Simulation summary

According to rigid-ion Morse (force field), orthorhombic SnSiGe2O8 in Imm2, No. 44 has a volume per atom of 9.8 Å³/atom.
According to DFT-r2SCAN, ThMn12-type ZrFe12 in I4/mmm has a volume per atom of 12.8 Å³/atom.
According to DFT-r2SCAN, rhombohedral magnesium gallium oxide (MgGa2O4) in R3m, No. 160 has a volume per atom of 10.2 Å³/atom.
According to r²SCAN+rVV10, Ge5As2S8 in Cm (no spin) has a volume per atom of 22.0 Å³/atom.